Calculated properties

Ag4Ni3Sb2O10 [C2/m] by r2SCAN+U => rms displacement along one axis at 0 K (Ag) 0.043 Å, rms displacement along one axis at 0 K (Ni) 0.039 Å, rms displacement along one axis at 0 K (Sb) 0.030 Å, rms displacement along one axis at 0 K (O) 0.052 Å
IrPSe [Pca2_1] by r²SCAN => rms displacement along one axis at 0 K (Ir) 0.025 Å, rms displacement along one axis at 0 K (P) 0.040 Å, rms displacement along one axis at 0 K (Se) 0.033 Å
TiMnNiAl [F-43m] by r²SCAN => rms displacement along one axis at 0 K (Ti) 0.039 Å, rms displacement along one axis at 0 K (Mn) 0.037 Å, rms displacement along one axis at 0 K (Ni) 0.038 Å, rms displacement along one axis at 0 K (Al) 0.046 Å
RbY(SeO3)2 [Pnma] by r²SCAN => rms displacement along one axis at 0 K (Rb) 0.051 Å, rms displacement along one axis at 0 K (Y) 0.039 Å, rms displacement along one axis at 0 K (Se) 0.044 Å, rms displacement along one axis at 0 K (O) 0.068 Å
Ba(SCN)Cl·H2O [Pnma] by r2SCAN+rVV10 => rms displacement along one axis at 0 K (Ba) 0.042 Å, rms displacement along one axis at 0 K (C) 0.068 Å, rms displacement along one axis at 0 K (O) 0.086 Å, rms displacement along one axis at 0 K (N) 0.077 Å, rms displacement along one axis at 0 K (H) 0.167 Å, rms displacement along one axis at 0 K (S) 0.066 Å
MgHfNi2Bi2 [I-42d] by r²SCAN => rms displacement along one axis at 0 K (Mg) 0.059 Å, rms displacement along one axis at 0 K (Hf) 0.030 Å, rms displacement along one axis at 0 K (Ni) 0.042 Å, rms displacement along one axis at 0 K (Bi) 0.030 Å
Sc3Al5O12 [Ia-3d] by r²SCAN => rms displacement along one axis at 0 K (Sc) 0.043 Å, rms displacement along one axis at 0 K (Al) 0.041 Å, rms displacement along one axis at 0 K (O) 0.052 Å
Na2HfSi2O7 [P-1] by r²SCAN => rms displacement along one axis at 0 K (Na) 0.070 Å, rms displacement along one axis at 0 K (Hf) 0.028 Å, rms displacement along one axis at 0 K (Si) 0.040 Å, rms displacement along one axis at 0 K (O) 0.058 Å